| formula | symmetry | case | theory | valence band maximum below the vacuum level [eV] |
|---|---|---|---|---|
| Mn2Sn3O8 | C2/m | (31-1) surface, ending in O over SnO2, from the bulk band edges | r2SCAN+U | 5.90 |
| Rb4Fe2S5(110) | P-1, triclinic | Rb termination above 2 Rb, from the bulk band edges | r2SCAN+rVV10 | 3.59 |
| CuMn2O5(10-1) | C2/c, monoclinic | - | r2SCAN+U+rVV10 | 6.84 |